Simulation summary

Q: What does r2SCAN meta-GGA give for Sr₃LaMg₄ (No. 123)?
A: The 11 component of the elastic stiffness tensor in Voigt notation is 32.3 GPa, the 12 component of the elastic stiffness tensor in Voigt notation is 19.7 GPa, the 13 component of the elastic stiffness tensor in Voigt notation is 17.6 GPa, the 33 component of the elastic stiffness tensor in Voigt notation is 31.3 GPa, the 44 component of the elastic stiffness tensor in Voigt notation is 21.8 GPa and the 66 component of the elastic stiffness tensor in Voigt notation is 24.7 GPa.

Q: What does r²SCAN+rVV10 and r²SCAN give for Ag₂HgSiTe₂Se₂ (No. 5)?
A: The 46 component of the elastic stiffness tensor in Voigt notation is 2.5 GPa.

Q: What does r2SCAN meta-GGA give for Y3Ta2N6 (I4/mmm)?
A: The 11 component of the elastic stiffness tensor in Voigt notation is 316 GPa, the 12 component of the elastic stiffness tensor in Voigt notation is 168 GPa, the 13 component of the elastic stiffness tensor in Voigt notation is 103 GPa, the 33 component of the elastic stiffness tensor in Voigt notation is 326 GPa, the 44 component of the elastic stiffness tensor in Voigt notation is 68.5 GPa and the 66 component of the elastic stiffness tensor in Voigt notation is 139 GPa.

Q: What does r²SCAN+rVV10 give for C11H18N2Sn (P-1)?
A: The 45 component of the elastic stiffness tensor in Voigt notation is 1.1 GPa, the 46 component of the elastic stiffness tensor in Voigt notation is -1.7 GPa and the 56 component of the elastic stiffness tensor in Voigt notation is 0.2 GPa.

Q: What does r²SCAN+rVV10 give for NbP₂Se₆ (No. 1)?
A: The 45 component of the elastic stiffness tensor in Voigt notation is -0.2 GPa, the 46 component of the elastic stiffness tensor in Voigt notation is -3.1 GPa and the 56 component of the elastic stiffness tensor in Voigt notation is -0.2 GPa.

Q: What does r2SCAN meta-GGA give for ZrCuZn₃ (No. 11)?
A: The 44 component of the elastic stiffness tensor in Voigt notation is 56.4 GPa, the 55 component of the elastic stiffness tensor in Voigt notation is 35.9 GPa, the 66 component of the elastic stiffness tensor in Voigt notation is 72.3 GPa, the 15 component of the elastic stiffness tensor in Voigt notation is -25.4 GPa, the 25 component of the elastic stiffness tensor in Voigt notation is 8.9 GPa and the 35 component of the elastic stiffness tensor in Voigt notation is 12.6 GPa.

Task: estimate the r²SCAN+rVV10 result for CuC₅N₂H₅I (No. 2).
Answer: 44 component of the elastic stiffness tensor in Voigt notation 27.5 GPa, 55 component of the elastic stiffness tensor in Voigt notation 7.9 GPa, 66 component of the elastic stiffness tensor in Voigt notation 9.3 GPa, 14 component of the elastic stiffness tensor in Voigt notation -1.9 GPa, 15 component of the elastic stiffness tensor in Voigt notation 1.5 GPa and 16 component of the elastic stiffness tensor in Voigt notation -1.5 GPa

Q: What does r2SCAN meta-GGA give for NbPd6Te (P4/mmm)?
A: The 11 component of the elastic stiffness tensor in Voigt notation is 229 GPa, the 12 component of the elastic stiffness tensor in Voigt notation is 136 GPa, the 13 component of the elastic stiffness tensor in Voigt notation is 121 GPa, the 33 component of the elastic stiffness tensor in Voigt notation is 195 GPa, the 44 component of the elastic stiffness tensor in Voigt notation is 27.5 GPa and the 66 component of the elastic stiffness tensor in Voigt notation is 88.4 GPa.